Computed values

Calculations on a tetragonal PbTiO3 (100)/cubic CdS (110) heterostructure with r²SCAN+rVV10 with HSE06 band edges yield a valence band lineup (PbTiO3 measured from CdS) of -0.650 eV and a conduction band lineup (PbTiO3 measured from CdS) of 0.0976 eV.

With r²SCAN+rVV10 with HSE06 band edges, we obtain for a cubic Na2O (111)/monoclinic ScAl3N4 (010) [wurtzite (11-20)] heterostructure a valence band lineup (Na2O measured from ScAl3N4) of 1.31 eV and a conduction band lineup (Na2O measured from ScAl3N4) of -0.141 eV.

Calculations on a hexagonal MoSe2 (0001)/tetragonal PbTiO3 (100) heterostructure with r²SCAN+rVV10 with HSE06 band edges yield a valence band lineup (MoSe2 measured from PbTiO3) of 0.552 eV and a conduction band lineup (MoSe2 measured from PbTiO3) of -0.904 eV.

Calculations on a rhombohedral CaCN2 (01-12)/tetragonal CuInSe2 (103) heterostructure with r²SCAN+rVV10 with HSE06 band edges yield a valence band lineup (CaCN2 measured from CuInSe2) of -1.72 eV and a conduction band lineup (CaCN2 measured from CuInSe2) of 2.39 eV.

Calculations on a monoclinic ZnWO4 (010)/rhombohedral SrCN2 (11-20) heterostructure with r²SCAN+rVV10 with HSE06 band edges yield a valence band lineup (ZnWO4 measured from SrCN2) of -2.08 eV and a conduction band lineup (ZnWO4 measured from SrCN2) of -2.14 eV.

Calculations on a cubic GaP (110)/orthorhombic MgB7 (001) heterostructure with r²SCAN+rVV10 with HSE06 band edges yield a valence band lineup (GaP measured from MgB7) of 0.324 eV and a conduction band lineup (GaP measured from MgB7) of 0.384 eV.

With r²SCAN+rVV10 with HSE06 band edges, we obtain for P212121 KAs(010) on I41/amd LuPO4(100) a valence band lineup (KAs measured from LuPO4) of 5.07 eV and a conduction band lineup (KAs measured from LuPO4) of -1.87 eV.

With r²SCAN+rVV10 with HSE06 band edges, we obtain for an orthorhombic ZnCl2 (100)/trigonal MgCl2 (0001) heterostructure a valence band lineup (ZnCl2 measured from MgCl2) of 0.789 eV and a conduction band lineup (ZnCl2 measured from MgCl2) of -0.645 eV.